Simulation summary

When RuNi2Sn [Fm-3m, no. 225] is calculated with PBE, the volume of the unit cell (16 atoms) is 221.5 Å³.
We ran r²SCAN on Pd4Cd3 [R-3] and found that its volume of the unit cell (hexagonal axes, Z = 6) is 699.2 Å³ and its volume per atom is 16.65 Å³.
We ran r²SCAN on CoNi5Ti [I4mm] and found that its volume of the unit cell is 158.2 Å³ and its number of formula units Z is 2.
We ran HISS on MgZn3Te4 [P-43m] and found that its volume of the unit cell is 237.8 Å³ and its number of formula units Z is 1.
When rhombohedral In2O3 is calculated with PBE, the volume of the unit cell (hexagonal axes) is 398.3 Å³, the number of atoms in the cell is 30 and the volume per atom is 13.28 Å³.
We ran HSE06 on NbPt3 [P4/mmm, no. 123] and found that its volume of the unit cell (4 atoms) is 62.36 Å³ and its volume per atom is 15.59 Å³.
When RuCuZn2 [P4/mmm, no. 123] is calculated with r²SCAN, the volume of the unit cell (Z = 1) is 51.54 Å³.
When hexagonal LaBr3 is calculated with PBE, the volume of the unit cell (8 atoms) is 258.3 Å³.
We ran PBE on NbCoAl10 [R-3, no. 148] and found that its volume of the unit cell (hexagonal axes, 36 atoms) is 558.7 Å³ and its volume per atom is 15.52 Å³.
We ran PET-MAD-S 1.6 (machine-learned potential) on Cd2SeTe [P3m1] and found that its volume of the unit cell (4 atoms) is 128.1 Å³ and its volume per atom is 32.04 Å³.
We ran PBEsol on V12CoPd3 [Fm-3, no. 202] and found that its volume of the unit cell (64 atoms) is 836.8 Å³.
When BaInNb2N5 [Cmcm, no. 63] is calculated with r²SCAN, the volume of the unit cell is 485.6 Å³ and the number of formula units Z is 4.
When Li3NbO4 [I-42m, no. 121] is calculated with r2SCAN-L, the volume of the unit cell (Z = 2) is 179.5 Å³.
We ran HSE03 on Ca5Pd [P-62m, no. 189] and found that its volume of the unit cell is 208.9 Å³, its number of formula units Z is 1 and its volume per atom is 34.82 Å³.
We ran PBEsol on Zr4VC5 [R-3m, no. 166] and found that its volume of the unit cell (hexagonal axes) is 357.4 Å³ and its number of formula units Z is 3.
When chalcopyrite LiInSe2 is calculated with r²SCAN, the volume of the unit cell (16 atoms) is 420.6 Å³.
We ran r²SCAN on ε-Cu3Sn [Pmmn] and found that its volume of the unit cell (Z = 2) is 112.5 Å³ and its volume per atom is 14.06 Å³.
When Mn2Co2HfZrSi4 [C222, no. 21] is calculated with PET-OMat-S (machine-learned potential), the volume of the unit cell is 277.5 Å³ and the number of formula units Z is 2.
We ran r²SCAN on RbBiSe2 [R-3m, no. 166] and found that its volume of the unit cell (hexagonal axes) is 387.5 Å³ and its number of atoms in the cell is 12.
When WNi2 [Cmcm, no. 63] is calculated with MACE-MPA-0 (machine-learned potential), the volume of the unit cell is 150.3 Å³ and the number of formula units Z is 4.
When SeOClF [Pca21, no. 29] is calculated with r2SCAN+D4, the volume of the unit cell is 325.3 Å³, the number of atoms in the cell is 16 and the volume per atom is 20.33 Å³.
We ran r²SCAN on RuInS4 [P21/c, no. 14] and found that its volume of the unit cell is 223.2 Å³ and its number of formula units Z is 2.
When PbTi2SnW2O12 [Pc, no. 7] is calculated with r²SCAN, the volume of the unit cell is 444.2 Å³ and the number of formula units Z is 2.
We ran PBEsol+U on MgAgAs-type ErAuSn and found that its volume of the unit cell is 287.3 Å³ and its number of atoms in the cell is 12.
We ran PBE on LuCeSn6 [P4/mmm, no. 123] and found that its volume of the unit cell is 208.9 Å³ and its number of formula units Z is 1.
We ran r²SCAN on La4Ti3O12 [P21/c, no. 14] and found that its volume of the unit cell is 501.2 Å³ and its number of atoms in the cell is 38.
We ran r²SCAN on Sr2CdO2Br2 [C2/m, no. 12] and found that its volume of the unit cell (14 atoms) is 325.4 Å³ and its volume per atom is 23.24 Å³.
When TiCrC2 [R-3m, no. 166] is calculated with MACE-MPA-0 (machine-learned potential), the volume of the unit cell (hexagonal axes, Z = 3) is 106.9 Å³.
When LaFe2P2 [I4/mmm, no. 139] is calculated with r²SCAN, the volume of the unit cell is 158.0 Å³ and the number of formula units Z is 2.
We ran r²SCAN on SrRh2Ga5 [Immm, no. 71] and found that its volume of the unit cell is 296.2 Å³ and its number of atoms in the cell is 16.
When NaV2F6 [C2/m, no. 12] is calculated with r²SCAN, the volume of the unit cell (18 atoms) is 230.4 Å³ and the volume per atom is 12.80 Å³.
We ran PET-OMat-S (machine-learned potential) on Ru2Pt [Immm, no. 71] and found that its volume of the unit cell (6 atoms) is 86.19 Å³.